DFT results

At the DFT (r2SCAN) level, La2O2(O2) [Immm] (at 300 K) shows a median speed of heat-carrying phonons along the highest-κ direction of 2.1 km/s and a median phonon lifetime (heat-carrying modes, κ_max direction) of 7.2 ps.

According to DFT (r2SCAN), CaPdB2O6 [#148] (temp. 300 K) has a median velocity of phonons carrying heat along the worst-conducting direction of 2.5 km/s and a median relaxation time τ of the heat carriers in the most thermally resistive direction of 17 ps.

At the r²SCAN+rVV10 level, the yttrium indium titanium sulfide Y3In3TiS8 [#166] (temp. 300 K) shows a median velocity of phonons carrying heat along the worst-conducting direction of 0.91 km/s and a median relaxation time τ of the heat carriers in the most thermally resistive direction of 1.1 ps.

According to DFT (r2SCAN), Li2TaNbO4 [P-6m2] (at 600 K) has a median speed of heat-carrying phonons along the highest-κ direction of 3.3 km/s and a median phonon lifetime (heat-carrying modes, κ_max direction) of 2.2 ps.

At the DFT (r2SCAN) level, ErAsSe [#62] (temp. 300 K) shows a median velocity of phonons carrying heat along the worst-conducting direction of 1.5 km/s and a median relaxation time τ of the heat carriers in the most thermally resistive direction of 12 ps.

According to r²SCAN+rVV10, talc-1A (Mg3Si4O12H2) (temp. 300 K) has a median velocity of phonons carrying heat along the worst-conducting direction of 2.6 km/s.

According to r²SCAN+rVV10, SrGa2Te2Se2 [Cccm] (at 600 K) has a median speed of heat-carrying phonons along the highest-κ direction of 1.5 km/s and a median phonon lifetime (heat-carrying modes, κ_max direction) of 4.6 ps.

According to DFT (r2SCAN), TbBi2O4Br [P4/mmm] (at 300 K) has a median velocity of phonons carrying heat along the worst-conducting direction of 1.5 km/s and a median relaxation time τ of the heat carriers in the most thermally resistive direction of 46 ps.

At the r²SCAN+rVV10 level, the rubidium lutetium scandium sulfide Rb2LuScS4 [#164] (temp. 600 K) shows a median velocity of phonons carrying heat along the worst-conducting direction of 1.7 km/s and a median relaxation time τ of the heat carriers in the most thermally resistive direction of 10 ps.

At the r²SCAN+U level, Fe2(SeO3)3 [P63/m] (at 600 K) shows a median speed of heat-carrying phonons along the highest-κ direction of 2.3 km/s and a median phonon lifetime (heat-carrying modes, κ_max direction) of 4.6 ps.

At the DFT (r2SCAN) level, Sr2BN2I [#11] (temp. 600 K) shows a median group velocity of heat-carrying phonons of 1.6 km/s.

At the r²SCAN+rVV10 level, In2S3 [Cmc21] (at 300 K) shows a median speed of heat-carrying phonons along the highest-κ direction of 1.8 km/s and a median phonon lifetime (heat-carrying modes, κ_max direction) of 22 ps.

According to DFT (r2SCAN), SrMgH4 [Cmc21] (at 300 K) has a median velocity of phonons carrying heat along the worst-conducting direction of 2.8 km/s and a median relaxation time τ of the heat carriers in the most thermally resistive direction of 17 ps.

At the r²SCAN+rVV10 level, CsYZnTe3 [Cmcm] (at 300 K) shows a median speed of heat-carrying phonons along the highest-κ direction of 1.2 km/s and a median phonon lifetime (heat-carrying modes, κ_max direction) of 9.9 ps.

At the DFT (r2SCAN) level, CsNaHfO3 [Cmcm] (at 600 K) shows a median speed of heat-carrying phonons along the highest-κ direction of 2.2 km/s and a median phonon lifetime (heat-carrying modes, κ_max direction) of 3.6 ps.

At the r²SCAN+U+rVV10 level, VMoO5 (vanadyl molybdate) [#85] (temp. 300 K) shows a median velocity of phonons carrying heat along the worst-conducting direction of 1.8 km/s and a median relaxation time τ of the heat carriers in the most thermally resistive direction of 5.4 ps.

According to r²SCAN+rVV10, TaSe3 (tantalum triselenide) [#11] (temp. 600 K) has a median speed of heat-carrying phonons along the highest-κ direction of 1.9 km/s and a median phonon lifetime (heat-carrying modes, κ_max direction) of 9.8 ps.